Simulation summary

| Compound | Space group | Functional | Result |
|---|---|---|---|
| Na2MgZnF6 | P21/c | HSE06 | calculated minimum direct band gap 7.95 eV; calculated E_gap with SO coupling 7.95 eV |
| K4NpO10S2Cl | P2/c | HSE06 | calculated minimum direct band gap 4.09 eV |
| BiAc2Na3S6 | C2/m | HSE06 | calculated minimum direct band gap 3.87 eV; calculated E_gap with SO coupling 2.90 eV; calculated Eg^dir (with SOC) 2.99 eV |
| C8H10CdK2N2 | C2/c | HSE06 | calculated minimum direct band gap 6.18 eV; calculated E_gap with SO coupling 6.16 eV |
| PtBa3O4 | Pmm2 | HSEsol | calculated minimum direct band gap 1.29 eV; calculated E_gap with SO coupling 1.18 eV; density ρ 7.79 g/cm³; decomposition energy (negative if stable) -2 meV per atom |
| MoPa2CaO8 | Cmmm | HSE06 | calculated minimum direct band gap 1.68 eV |
| Sr2MnB2O6 | R-3m | HSE06 | calculated minimum direct band gap 4.32 eV |
| Hg2Li3SbO6 | C2/m | r²SCAN | calculated minimum direct band gap 1.34 eV; calculated E_gap with SO coupling 1.00 eV |
| GaAuMg2Se4 | I-42m | HSE06 | calculated minimum direct band gap 1.91 eV; calculated E_gap with SO coupling 1.83 eV; calculated Eg^dir (with SOC) 1.83 eV |
| IrCaO3F | P21/c | r²SCAN | calculated minimum direct band gap 0.51 eV |
| BiNa2Cs4As | P-6m2 | HSE06 | calculated minimum direct band gap 0.68 eV; calculated E_gap with SO coupling 0.24 eV; calculated Eg^dir (with SOC) 0.24 eV |
| BaAgCmSe3 | Cmcm | r2SCAN+rVV10 | calculated minimum direct band gap 1.98 eV |
| SrInBF6 | P1 | HSE06 | calculated minimum direct band gap 4.48 eV; calculated E_gap with SO coupling 4.42 eV |
| C6H4N2O7U | C2 | HSE06 | calculated minimum direct band gap 4.16 eV; calculated E_gap with SO coupling 4.00 eV; calculated Eg^dir (with SOC) 4.00 eV |
| AcMnTeO6 | Cc | HSE06 | calculated minimum direct band gap 3.02 eV; calculated E_gap with SO coupling 2.88 eV |
| Hg2PbS2I2 | P4/mbm | HSE06 | calculated minimum direct band gap 2.39 eV; calculated E_gap with SO coupling 1.90 eV; calculated Eg^dir (with SOC) 1.90 eV |